Calculated properties

Na3BSe3(0001) surface (P6_3/m) by DFT-r2SCAN -> surface ionization energy 5.3 eV
Ni0.917Cu0.083Nb2O6 (Pbcn), random alloy by DFT-HSE06 -> calculated E_g 3.5 eV
CoNi8 (I4/mmm) by EAM (force field) (remark: without LO-TO splitting) -> highest optical phonon frequency at Γ 275 cm⁻¹
Mn4PAs3 (Pm), +3.6% [001] uniaxial strain, lateral dimensions fixed by PBEsol+DMFT -> largest paramagnetic-state d-shell local moment at long times 1.623 μ_B, maximum instantaneous local moment of a d shell 2.430 μ_B, quasiparticle mass renormalisation 3.239
a-SiO2 with a Ti3Tl overlayer by DFT-r2SCAN (remark: a learned potential made the glass) -> effective gate work function φ_m,eff 4.117 eV, Φ_m of the separated electrode 3.894 eV, ideal work of separation with unrelaxed surfaces 1.085 J/m²
Ca7Bi3O2 (Cmmm) by r2SCAN+rVV10 -> Ca-3d N(E_F) per eV per Ca atom 0.39, Bi-6s N(E_F) per eV per Bi atom 0.016, Bi-6p N(E_F) per eV per Bi atom 0.052, O-2p N(E_F) per eV per O atom 0.025
Sr3AlSb3 (Cmce), Sb antisite on the Al site (Sb_Al) by r2SCAN+rVV10 with HSE06 band edges -> zero-phonon line for electron capture in charge state +1 0.67 eV, Franck–Condon shift for electron capture at charge +1 0.20 eV, average phonon energy for electron capture in charge state +1 16 meV, lower bound on the Huang–Rhys factor S for electron capture in charge state +1 11.9, classical electron capture barrier ΔE_b (initial charge +1) 0.28 eV, emission maximum assuming radiative electron capture by a center of charge +1 0.47 eV
Na2GeBr2Cl2 (Cmmm) by DFT-PBEsol -> average high-frequency dielectric constant 3.670, long-wavelength index of refraction (isotropic average) 1.916
montroydite (HgO), +1.5% [100] uniaxial strain, lateral dimensions fixed by LDA (VWN) -> calculated direct gap E_g,dir 1.407 eV
BaAg2Hg2O4 (P4/nbm) by r2SCAN + spin-orbit coupling -> equilibrium electron-hole pair density of the undoped crystal at 900 K 1.3e+16 cm^-3
Rb2Mn(SO4)2·6H2O (P21/c), (010) surface, ending in O over H by r2SCAN+U -> energy of the lowest unoccupied surface state below the CBM 0.12 eV, directionally averaged tensile surface stress 0.2 N/m
Ag2PbO2 (C2/c), (010)-plane biaxial strain: +1.2% by DFT-PBEsol -> lowest optical phonon frequency at Γ (imaginary shown as negative) 39.96 cm⁻¹, average high-frequency dielectric constant 8.303, long-wavelength index of refraction (isotropic average) 2.881
Rb3Ce3ZrSe8 (R-3m) by r2SCAN+rVV10 -> saturation magnetisation μ_0M_s 0.069 T
SrCa2Ni9 (R-3m) by DFT-r2SCAN -> occupation n_3d per Ni atom 8.9, band center ε_3d − E_F of occupied Ni states -1.75 eV
Cs2CrCl4F2 (C2/m) by r2SCAN+U+rVV10 shifted to the HSE06 gap -> long-wavelength index of refraction 1.83, ε_∞ 3.35, real refractive index (589 nm) 2.00, birefringence Δn at long wavelengths 0.133, birefringence Δn at 589 nm 0.269, absorption threshold for vertical transitions at α = 1 μm⁻¹ 2.02 eV
Ba2V5O9 (P4/mmm) by DFT-HSE06 -> calculated lowest direct bandgap 0.97 eV
TiTe (P6_3/mmc) by DFT-r2SCAN (remark: has imaginary modes; without LO-TO splitting) -> highest optical phonon frequency at Γ 247 cm⁻¹
SmCrO3 (Pnma) by r2SCAN+U and HSE06 -> ε_∞ 4.74, ionic dielectric constant 11.5, refraction index 2.18, optical birefringence 0.024, sub-gap reflectivity R 0.137, electronic dipole polarizability 7.50 Å³ per formula unit
film of NbP(103) (I4_1md) on Ag2ZnSiS4(010) (Pc) by r2SCAN+rVV10 (remark: this method failed a lab check: work of separation) -> work of separation per unit area 0.799 J/m²
HfRu2Zn (P4/mmm) by DFT-r2SCAN -> intraband plasma frequency 5.23 eV, root-mean-square Fermi velocity 4.49 ×10⁵ m/s, electrical resistivity times electron MFP 8.89 ×10⁻¹⁶ Ω m², smallest principal plasma frequency 5.07 eV, maximum plasma energy ħω_p 5.53 eV, best-axis ρλ 8.71 ×10⁻¹⁶ Ω m²
Mn3Ni (I4/mmm) by DFT-r2SCAN -> net magnetic moment μ 1.2 Bohr magnetons per atom
Co3Al2Ge2 (Immm), on the lattice of Co3Ga2Ge2 by DFT (LDA) -> calculated E_g 0.0 eV
Ruddlesden-Popper Ba2ZrO4, O vacancy (V_O), Wyckoff position 4e at (0, 0, 0.16) by r2SCAN with HSE06 band edges (remark: further charges may be stable) -> no-phonon line energy for hole trapping by the defect in charge state +1 2.94 eV, relaxation energy for hole capture in charge state +1 0.77 eV, average phonon energy for hole capture in charge state +1 45 meV, lower bound on the HR factor for hole capture at charge +1 17.2, crossing-point barrier for nonradiative multiphonon hole capture by the center in charge state +1 1.52 eV, luminescence band maximum for radiative capture of a hole by the defect with charge +1 2.17 eV
Cd5SSe4 (R3m) by DFT-r2SCAN -> lowest optical phonon frequency at Γ (imaginary shown as negative) 24.45 cm⁻¹, directionally averaged lattice thermal conductivity κ_L at 300 K 6.912 W/mK, lattice thermal conductivity perpendicular to the c axis at 300 K 6.963 W/mK, isotropic average of the lattice thermal conductivity tensor at 300 K in the absence of isotopic disorder 7.075 W/mK